{"formula": "O1 Se1 Sr2", "sg": "P4/mmm", "xc": "PBEsol", "volume [Å³/atom]": 24.3}
{"formula": "VTc", "sg": "Pm-3m", "xc": "r2SCAN", "density [g/cm³]": 9.10, "cohesive energy [eV/atom]": 5.92, "states at Fermi level [per eV per atom]": 0.32}